DFT results

r2SCAN, harmonic, at constant volume run on Ba2AuScO4 (P4/mmm) finished: molar heat capacity at constant volume at 298 K (harmonic, r²SCAN) = 170.4 J/(mol K)
r2SCAN+rVV10, harmonic, at constant volume run on InSbS (Pnma) finished: molar heat capacity at constant volume at 298 K (harmonic, r²SCAN) = 70.8 J/(mol K)
r2SCAN, harmonic, at constant volume run on CaIn7 (Fm-3m) finished: molar heat capacity at constant volume at 298 K (harmonic, r²SCAN) = 196.8 J/(mol K)
r2SCAN, harmonic, at constant volume run on MgZr2Ga2 (P4/mbm) finished: molar heat capacity at constant volume at 298 K (harmonic, r²SCAN) = 116.5 J/(mol K)
r2SCAN, harmonic, at constant volume run on YTa2N4 (Cmcm) finished: molar heat capacity at constant volume at 298 K (harmonic, r²SCAN) = 131.6 J/(mol K)
r2SCAN, harmonic, at constant volume run on Y16Zn7SnS32 (P-43m) finished: molar heat capacity at constant volume at 298 K (harmonic, r²SCAN) = 1288 J/(mol K)
r2SCAN+rVV10, harmonic, at constant volume run on Ga7AlBi8 (F-43m) finished: molar heat capacity at constant volume at 298 K (harmonic, r²SCAN) = 384 J/(mol K)
r2SCAN, harmonic, at constant volume run on YZrN2 (P4/nmm) finished: molar heat capacity at constant volume at 298 K (harmonic, r²SCAN) = 81.2 J/(mol K)
r2SCAN, harmonic, at constant volume run on Sr2Sc7Hf2In3C3O2 (P4mm) finished: molar heat capacity at constant volume at 298 K (harmonic, r²SCAN) = 414 J/(mol K)
r2SCAN, harmonic, at constant volume run on CaPdIn2 (Cmcm), element: In finished: molar heat capacity at constant volume at 298 K (harmonic, r²SCAN) = 96.8 J/(mol K)
r2SCAN, harmonic, at constant volume run on Sr2PF (Pmmn) finished: molar heat capacity at constant volume at 298 K (harmonic, r²SCAN) = 94.0 J/(mol K)
r2SCAN, harmonic, at constant volume run on MgRhIn (P42/mmc), at: M finished: molar heat capacity at constant volume at 298 K (harmonic, r²SCAN) = 70.5 J/(mol K)